Computed values

LaScRu2O6 (R3) by r²SCAN → volume of the unit cell (hexagonal axes, 30 atoms) 367.5 Å³
L21 Ru2TiSn by r2SCANh → volume of the unit cell 241.9 Å³, number of formula units Z 4
intermetallic HfSc3Co2 (Fmm2) by r²SCAN → volume of the unit cell (Z = 4) 438.9 Å³
intermetallic Zr4ZnAg3In4 (Imm2) by GGA-PBEsol → volume of the unit cell 472.1 Å³, number of atoms in the cell 24
strontium protactinium platinum phosphide (SrPa2Pt3P3) (P-6m2) by GGA-PBEsol → volume of the unit cell 175.0 Å³, number of formula units Z 1, volume per atom 19.45 Å³
alpha-SnO (P4/nmm) by r2SCAN+rVV10 → volume of the unit cell 68.62 Å³, number of atoms in the cell 4, volume per atom 17.16 Å³
lanthanum gold oxide (La3AuO) (Cmcm) by r2SCAN+rVV10 → volume of the unit cell (Z = 4) 498.2 Å³
zirconium rhenium oxide (ZrRe15O32) (C2) by r²SCAN → volume of the unit cell (Z = 2) 1013 Å³
GaAlP2 (I-42d) by BLYP → volume of the unit cell (16 atoms) 347.5 Å³
SrPb2Hf2S7 (Cmc21) by r2SCANh → volume of the unit cell 1191 Å³, number of atoms in the cell 48
Ca3InTeI5 (R3m) by optB86b-vdW → volume of the unit cell (hexagonal axes) 1161 Å³, number of atoms in the cell 30, volume per atom 38.70 Å³
intermetallic Cu3PtNi2 (P3m1) by PET-OMat-S (machine-learned potential) → volume of the unit cell 73.87 Å³, number of atoms in the cell 6